DFT results

## Ir2CeGe2 in P4/nmm, No. 129
r2SCAN meta-GGA results
unscreened Drude plasma frequency ħω_p: 3.40 eV
minimum principal-axis bare plasma energy ħω_p,min: 1.83 eV
lowest bulk plasmon energy: 17.40 eV
solar-weighted absorptance of an optically thick sample: 45 %
daylight transmission at 10 nm thickness: 23 %
hyperbolic bandwidth: 0.00 eV

## benzene I (C6H6)
r2SCAN+rVV10 results
E_form: -0.02 eV/atom

## Cd2CP2O6Cl2·5H2O in P-1
r2SCAN+rVV10 results
hole effective mass m_h* at 13° from [010]: 11 m_0
effective hole mass along a direction tilted 14° from the normal to the b–c plane: 20 m_0

## AlICl6 in P21, No. 4
r2SCAN+rVV10 results
m_e* at 2° from c: 3.8 m_0
m_e* along b: 13 m_0
m_e* at 2° from the (100) plane normal: 28 m_0

## In3GaN4 in Cm, Mg on In's site, site 2a at 0 0 0, in equilibrium with the phases into which the crystal would decompose
r2SCAN with HSE06 band edges results
formation energy (charge 0, Fermi level at VBM): 1.65 eV
formation energy (charge -1, Fermi level at VBM): 1.71 eV

## MoSe2 monolayer supported on Rh(110)
r2SCAN+rVV10 results
unrelaxed work of separation W_sep: 1.514 J/m^2
sheet-to-surface distance: 2.251 Å
contact work function: 4.544 eV

## V6Ag11O26 in P-1, No. 2, temperature: 300, mass of: Ag, mass: 63.5
Boltzmann equation in r2SCAN+U, with Ag's mass set to 63.5 results
remark: without scattering by spins
Tr(κ_ph)/3 at T = 300 K from the phonon Boltzmann equation at the r2SCAN+U level, with one atomic species assigned a different mass: 1.58 W m-1 K-1
largest eigenvalue of the κ_l tensor at 300 K (Peierls–Boltzmann equation, r2SCAN+U, mass of one species rescaled): 2.03 W m-1 K-1
r2SCAN+U BTE phonon thermal conductivity κ_ph in the direction of poorest heat conduction at 300 K, with one element's atomic mass changed: 1.27 W m-1 K-1
ratio of κ_ph in the most conductive direction to that in the least conductive at 300 K with one element assigned a different mass (BTE, r2SCAN with Hubbard U): 1.60
r2SCAN+U BTE mean phonon thermal conductivity κ_ph at 300 K with no isotope disorder and the mass of one element substituted: 1.59 W m-1 K-1
lattice thermal conductivity along the a axis at 300 K from the Boltzmann transport equation using r²SCAN+U, with the mass of one element altered: 1.45 W m-1 K-1

## SnRuMnTa in F-43m, No. 216, temp. 600 K
r2SCAN meta-GGA results
median mean free path Λ of thermal energy carriers: 19 nm
median group speed of heat-conducting phonon modes: 2.6 km s⁻¹
median lifetime of the phonons responsible for heat conduction: 6.8 ps

## Co2TiZrSb2 in Pm, No. 6
r2SCAN+SOC results
spin splitting ΔE_VB: 0.00 meV
valence-band spin-splitting coefficient α: 0.06 eV Å
energy separation of the spin-split conduction bands: 0.00 meV
conduction-band spin-splitting coefficient α: 0.11 eV Å

## PuRb6O6 in R-3, No. 148
r2SCAN shifted to the HSE06 gap results
n_o(589 nm): 1.84
refractive index along the c axis at 589 nm: 1.81

## WP2 in C2/m
r2SCAN meta-GGA results
minimum optical phonon frequency ω_min at the Γ point (imaginary modes negative): 142.5 cm^-1

## ordered Sn0.5Ge1.5C in Cm, No. 8, at 4 GPa
HSE12s results
calculated E_g: 0.00 eV

## wurtzite-stannite CdCu2GeS4 in Pmn21, No. 31
r2SCAN meta-GGA results
electron DOS mass: 0.16 m_0
DOS effective mass m_d* for holes: 1.23 m_0
minimum CB to CB+1 separation ΔE_min around the CBM: 0.61 eV
smallest principal value of the conduction-band effective mass tensor: 0.16 m_0
heaviest principal electron mass: 0.18 m_0
abs(E_c↑ − E_c↓): 0.00 eV

## URb2Cl5F in Cm, No. 8
r2SCAN+U shifted to the HSE06 gap results
refractive index n for 589 nm light polarised nearly normal to the b–c plane: 1.64
refractive index along the b axis at 589 nm: 1.66
refractive index at 589 nm at 5° to the c axis: 1.66

## fcc Cu(111) on orthorhombic Ca3GeO(121)
r2SCAN+rVV10 results
remark: this method failed a lab check: work of separation
work of separation W_sep: 1.30 J/m^2

## A15 IrTi3
DFT-LDA results
lattice parameter a: 4.908 Å
measured: a = 5.008 Å (A15)

## Al2Cu2NiPtTa2 in P-4m2, No. 115
HSE06 hybrid DFT results
calculated E_g: 0.00 eV

## Ca4GeP4 in P42/nmc, No. 137, valence-band holes
r2SCAN+SOC results
remark: The undoped crystal's own electrons and holes change the coefficient by 10 μV/K or more up to 10¹⁹ per cm³ at 600 K and up to 10²⁰ at 900 K, and the second set's often at heavier doping and lower temperature too. Those values, of which some even have their sign reversed, hang on the gap, and on giving electrons and holes the same relaxation time. r2SCAN usually makes a gap too narrow. HSE06 gives these bands a gap of 0.79 eV
Seebeck coefficient at 300 K and a carrier concentration of 1e+18 cm⁻³: 569 uV/K
Seebeck coefficient at 300 K and a carrier concentration of 1e+19 cm⁻³: 372 uV/K
Seebeck coefficient at 300 K and a carrier concentration of 1e+20 cm⁻³: 188 uV/K
Seebeck coefficient at 300 K and a carrier concentration of 1e+21 cm⁻³: 58 uV/K

## InYBa in P4/nmm, No. 129
r2SCAN meta-GGA results
avg. Bader vol. (Ba): 35.8 Å^3
avg. Bader vol. (Y): 21.6 Å^3
avg. Bader vol. (In): 59.1 Å^3

## AlPO4 (110) in I41, No. 80
r2SCAN meta-GGA results
surface energy per unit area: 0.67 J/m^2

## Ga3Cu2 in P-3m1, No. 164
r2SCAN+SOC results
electronic DOS in a window of about ±0.2 eV centered on the Fermi energy: 0.357 states/eV per atom

## InSb2S4F in C2/m, No. 12
r2SCAN+SOC results
intrinsic σ/τ at 900 K: 0.0011 ×10¹⁸ per Ω m s

## CsHSO4 in P21/c, No. 14
r2SCAN meta-GGA results
E_above_hull: 0.0 meV per atom
cohesive energy per atom: 4.15 eV/atom
mass per unit volume: 3.28 g/cm^3
measured: density = 3.352 g/cm³ (289 K)

## Ba3BO3As in P63/mmc, No. 194, V_O
r2SCAN with HSE06 band edges results
remark: further charges may be stable
FWHM at 300 K of the luminescence from electron capture by a centre of charge +1: 0.57 eV